r²SCAN+U predicts that CeMnAs2O8 (space group I-4m2, No. 119) has a stiffness coefficient c11 of 202 GPa, a stiffness coefficient c12 of 55.5 GPa, a stiffness coefficient c13 of 97.4 GPa, a stiffness coefficient c33 of 284 GPa, a stiffness coefficient c44 of 47.6 GPa and a stiffness coefficient c66 of 19.1 GPa.
DFT-r2SCAN predicts that Pt3Si4 (space group C2/m, No. 12) has a calculated electronic band gap of 0.00 eV.
r²SCAN+rVV10 shifted to the HSE06 gap predicts that Y(OH)2Br (space group P21/m) has an energy at which direct absorption first reaches 1 per micrometre of 5.92 eV, a calculated excess of the optical onset over the energy gap of 0.75 eV, an energy at which direct absorption first reaches 10 per micrometre of 6.16 eV, an optical absorption coefficient for vertical transitions at a wavelength of 589 nm of 0.00 per μm and a η_max of an ideal 0.5 μm thick solar cell (direct transitions only) of 0.0 %.
r²SCAN + SOC predicts that Fe5Hf2GeB2 (space group P4/mbm, No. 127) has a spin magnetization μ₀M of 0.25 T.
PBEsol + SOC gives Pt2Te (space group P6_3/mmc, No. 194) a ΔSC of 0.063 meV, a London magnetic penetration depth of 44 nm, a coherence length ξ of 1400 nm, a phonon-enhanced Sommerfeld coefficient of 5.8 mJ/(K² mol of formula units), a density of states at the Fermi level for both spins of 0.56 per eV per atom and an ωp of 5.4 eV.
r²SCAN with HSE06 band edges predicts that N on Se's site in Mg6SeS5 (space group C2/m) (in the growth that favours it most) (remark: further charges may be stable) has a formation energy in the 0 charge state with the Fermi level at the valence band maximum of 2.27 eV and a formation energy in the -1 charge state with the Fermi level at the valence band maximum of 2.86 eV.
PET-OMat-S (machine-learned potential) gives B on the C site in Ru2La2CGe2 (space group C2/m, No. 12) (1 out of 4) a substitution energy of -0.10 eV.
DFT-r2SCAN predicts that ZrSc3 (space group P6_3/mmc, No. 194) has a saturation magnetization of 0.20 T and a P(EF) of -45 %.
DFT-r2SCAN predicts that Al4Ga3Ag2 (space group C2/m, No. 12) has a CIE 1976 lightness of 92, a CIELAB a* of 1, a color parameter b* of -1 and a C*ab of 2.
DFT-r2SCAN gives Be2KAsH2 (space group Cmcm, No. 63) an E_above_hull of 0.0 meV/atom, a crystal binding energy relative to isolated atoms of 3.06 eV per atom and a mass density of 2.35 g/cc.
MACE-MPA-0 (machine-learned potential) gives MgYLu2O (space group P4/mmm) a K0 of 81 GPa.
DFT-r2SCAN gives CrZnO4 (space group P2_1/c, No. 14) an E_above_hull of 27 meV/atom, a crystal binding energy relative to isolated atoms of 4.47 eV per atom and a mass density of 3.94 g/cc.
OFR2 predicts that a sheet of PtPdSe4 (space group C2/m) (1 layer) has a surface ionization potential (IP) of 5.58 eV.
DFT-r2SCAN predicts that Zn2Cu2Ca3P4 (space group P-3m1, No. 164) (T/K = 300) has a third-order anharmonic force in classically sampled thermal configurations as a percent of the harmonic force of 21, a Γ_4ph as a percentage of Γ_total for heat-carrying phonons of 6 and a percentage contribution of tunneling to thermal conductivity of 3.
DFT-PBEsol gives BiYLa2O4Te2 (space group Amm2, No. 38) (remark: without LO-TO splitting) a highest Γ-point phonon frequency of 525 cm^-1.
DFT-PBEsol gives IrTbSi3 (space group I4mm, No. 107) a calculated electronic band gap of 0.00 eV.
r²SCAN+rVV10 predicts that Re(0001) in contact with BaF2(111) (fluorite structure) has a vertical distance across the interface of 2.36 angstrom.
DFT-PBEsol gives MgZn3Se4 (space group P-4m2) a softest optical mode frequency at q = 0 (negative if unstable) of 52.45 cm^-1, a direction-averaged optical dielectric constant of 6.637 and a directionally averaged long-wavelength refractive index of 2.576.
DFT-r2SCAN gives ZrHf5C6 (space group C2/m, No. 12) a K0 of 243 GPa.
DFT-r2SCAN gives NpKO4 (space group P2_1/c, No. 14) a Np–O nearest-neighbor distance of 1.82 angstrom and a K–O nearest-neighbor distance of 2.66 angstrom.
DFT-r2SCAN predicts that BiAg2LaS4 (space group P2/m, No. 10) has a conduction-band effective mass of 0.33 m₀.
r²SCAN+rVV10 gives ZrAuTlTe3 (space group P2_1/m, No. 11) a Vzz(Tl) of 7.96 ×10²¹ V/m², a Vzz(Zr) of -4.31 ×10²¹ V/m², a (Vxx − Vyy)/Vzz at the Zr site of 0.17, an absolute value of eQV_zz/h at the zirconium nucleus of 18.3 MHz and a maximum zirconium nuclear quadrupole resonance (NQR) frequency of 5.47 MHz.
DFT-r2SCAN gives non-crystalline Hf0.58Ta0.33Zr0.09O2.17 (remark: a learned potential made the glass) a static relative permittivity εr of 18.931.
DFT-HSE06 gives KBePaS4 (space group P21/m) a calculated direct band gap of 1.91 eV, a calculated Eg^SOC of 1.73 eV and a calculated direct gap Eg,dir with spin-orbit coupling included of 1.73 eV.